{"formula": "Pd₅Al₆", "sg": "Immm", "xc": "r2SCAN meta-GGA", "ΔE_f [eV/atom]": -0.8}
{"formula": "CaMg₂Au₄In", "sg": "R3̄m", "xc": "r2SCAN meta-GGA", "ΔE_f [eV/atom]": -0.5}
{"formula": "BaSi₂As₂", "sg": "P4₂mc", "xc": "r2SCAN+rVV10", "ΔE_f [eV/atom]": -0.7}
{"formula": "TaSn", "sg": "P4/m", "xc": "r2SCAN meta-GGA", "ΔE_f [eV/atom]": 0.2}
{"formula": "LaNi5Ge3", "sg": "Cmcm", "xc": "r2SCAN meta-GGA", "ΔE_f [eV/atom]": -0.5}
{"formula": "Hf3TaS2Te5Se", "sg": "Pm", "xc": "mBEEF", "remark": "doubtful: it includes the strain energy of another functional's geometry", "ΔE_f [eV/atom]": -0.9}
{"formula": "ZnGaF5", "sg": "P-1", "xc": "r2SCAN meta-GGA", "ΔE_f [eV/atom]": -2.7}
{"formula": "AlBiSe₂", "sg": "C2/c", "xc": "optB88-vdW", "remark": "doubtful: it includes the strain energy of another functional's geometry", "ΔE_f [eV/atom]": -0.6}
{"formula": "RuInSn", "sg": "P4/mbm", "case": "1 + 1 superlattice", "xc": "GGA-PBEsol", "ΔE_f [eV/atom]": -0.1}
{"formula": "Nb₃VMo₄", "sg": "P4/mmm", "xc": "PET-OMat-S (machine-learned potential)", "ΔE_f [eV/atom]": -0.1}
{"formula": "Rb₂U₂TiS₆", "sg": "C2/m", "xc": "r2SCAN+rVV10", "ΔE_f [eV/atom]": -1.7}
{"formula": "In₆P₅As", "sg": "C222", "xc": "vdW-DF2", "remark": "doubtful: it includes the strain energy of another functional's geometry", "ΔE_f [eV/atom]": -0.2}